Computed values

* monoclinic AgInTeSe in Cc, Se-on-Te antisite, in the growth limit that most favours this defect: r²SCAN+rVV10 with HSE06 band edges formation energy with Fermi level at valence band top (charge 0) 0.05 eV
* AgInTeS in Cc: r²SCAN+rVV10 volume 28 Å³/atom
* RaBi2F12 in P1: r2SCAN nearest neighbours (Bi–F) 1.96 Å, nearest neighbours (Ra–F) 2.69 Å
* AgCdMnCl6 in P-31c: r²SCAN+U volume 23 Å³/atom